{"formula": "L-SbOF", "xc": "r2SCAN+rVV10", "occupation n_2p per F atom": 5.6, "band center ε_2p − E_VBM of occupied F states [eV]": -4.47}
{"formula": "K4Sr2TiP4", "sg": "Cc", "xc": "r2SCAN+rVV10", "occupation n_3p per K atom": 6.0, "band center ε_3p − E_VBM of occupied K states [eV]": -14.20, "occupation n_3d per Ti atom": 2.8, "band center ε_3d − E_VBM of occupied Ti states [eV]": -1.18, "occupation n_3p per P atom": 4.6, "band center ε_3p − E_VBM of occupied P states [eV]": -1.00}
{"formula": "Zr2CoCu", "sg": "P4/mmm", "xc": "DFT (r2SCAN)", "occupation n_4d per Zr atom": 3.2, "EF-referenced center of mass of the occupied Zr 4d partial DOS [eV]": -2.20, "occupation n_3d per Co atom": 7.7, "EF-referenced center of mass of the occupied Co 3d partial DOS [eV]": -2.57, "occupation n_3d per Cu atom": 9.6, "EF-referenced center of mass of the occupied Cu 3d partial DOS [eV]": -3.37}
{"formula": "Sc8Ni2In", "sg": "C2/m", "xc": "DFT (r2SCAN)", "occupation n_5p per In atom": 3.1, "EF-referenced center of mass of the occupied In 5p partial DOS [eV]": -1.88}
{"formula": "Mn3ZnCN", "sg": "P-3m1", "xc": "DFT (r2SCAN)", "occupation n_2p per N atom": 4.4, "EF-referenced center of mass of the occupied N 2p partial DOS [eV]": -5.59}
{"formula": "Sr2Mg12Sn7", "sg": "P-6", "xc": "DFT (r2SCAN)", "occupation n_5s per Sn atom": 1.7, "EF-referenced center of mass of the occupied Sn 5s partial DOS [eV]": -7.62, "occupation n_5p per Sn atom": 4.5, "EF-referenced center of mass of the occupied Sn 5p partial DOS [eV]": -2.32}
{"formula": "BaAu3Sn", "sg": "P4/nmm", "xc": "DFT (r2SCAN)", "occupation n_5p per Ba atom": 6.0, "EF-referenced center of mass of the occupied Ba 5p partial DOS [eV]": -14.00, "occupation n_5d per Au atom": 9.8, "EF-referenced center of mass of the occupied Au 5d partial DOS [eV]": -4.56, "occupation n_5s per Sn atom": 1.6, "EF-referenced center of mass of the occupied Sn 5s partial DOS [eV]": -7.92}
{"formula": "Gd(SH)2Cl", "sg": "P2_1/m", "xc": "r2SCAN+rVV10", "occupation n_5d per Gd atom": 1.7, "occupation n_4f per Gd atom": 7.1, "band center ε_4f − E_VBM of occupied Gd states [eV]": -4.46, "occupation n_1s per H atom": 0.5, "band center ε_1s − E_VBM of occupied H states [eV]": -4.90, "occupation n_3p per S atom": 4.6}
{"formula": "Zr2CuAg", "sg": "Pmma", "xc": "DFT (r2SCAN)", "occupation n_4d per Zr atom": 3.1, "EF-referenced center of mass of the occupied Zr 4d partial DOS [eV]": -1.65, "occupation n_3d per Cu atom": 9.7, "EF-referenced center of mass of the occupied Cu 3d partial DOS [eV]": -3.16, "occupation n_4d per Ag atom": 9.7, "EF-referenced center of mass of the occupied Ag 4d partial DOS [eV]": -5.65}
{"formula": "K2In3Cl8", "sg": "C2/m", "xc": "r2SCAN+rVV10", "occupation n_3p per K atom": 6.0, "EF-referenced center of mass of the occupied K 3p partial DOS [eV]": -14.04, "occupation n_5s per In atom": 1.2, "EF-referenced center of mass of the occupied In 5s partial DOS [eV]": -5.17, "occupation n_5p per In atom": 1.2, "occupation n_3p per Cl atom": 5.5}
{"formula": "h-YbMnO3", "xc": "r2SCAN+U", "occupation n_2p per O atom": 5.0, "band center ε_2p − E_VBM of occupied O states [eV]": -2.91}
{"formula": "La2NiGeO6", "sg": "C2/m", "xc": "r2SCAN+U", "occupation n_4s per Ge atom": 0.6, "band center ε_4s − E_VBM of occupied Ge states [eV]": -7.74, "occupation n_4p per Ge atom": 0.9, "band center ε_4p − E_VBM of occupied Ge states [eV]": -4.82, "occupation n_2p per O atom": 4.9, "band center ε_2p − E_VBM of occupied O states [eV]": -2.48}
{"formula": "C12H10CuN6O3", "sg": "P-1", "xc": "r2SCAN+rVV10", "occupation n_2p per N atom": 3.4, "band center ε_2p − E_VBM of occupied N states [eV]": -4.95, "occupation n_1s per H atom": 0.6, "band center ε_1s − E_VBM of occupied H states [eV]": -6.77}
{"formula": "La2NiSn3", "sg": "Pmm2", "xc": "DFT (r2SCAN)", "occupation n_5s per Sn atom": 1.3, "EF-referenced center of mass of the occupied Sn 5s partial DOS [eV]": -7.84, "occupation n_5p per Sn atom": 2.8, "EF-referenced center of mass of the occupied Sn 5p partial DOS [eV]": -2.68}
{"formula": "Ac4Ti4O11", "sg": "Pm", "xc": "r2SCAN+U", "occupation n_6d per Ac atom": 1.2, "band center ε_6d − E_VBM of occupied Ac states [eV]": -5.49, "occupation n_5f per Ac atom": 0.4, "band center ε_5f − E_VBM of occupied Ac states [eV]": -5.32, "occupation n_3d per Ti atom": 2.2, "band center ε_3d − E_VBM of occupied Ti states [eV]": -4.05}
{"formula": "CeIn3Br6", "sg": "P2_1/c", "xc": "r2SCAN+U", "occupation n_4p per Br atom": 5.4, "band center ε_4p − E_VBM of occupied Br states [eV]": -2.40}